| compound | symmetry | method | net magnetic moment [μB per formula unit] |
|---|---|---|---|
| hexagonal Zr₅Sb₃P | P6₃/mcm | DFT-r2SCAN | 0.00 |